Task: estimate the DFT (PBEsol) result for ThTi2O6 (space group C2/m).
Answer: volume of the conventional unit cell 228.6 Å³ and number of formula units Z 2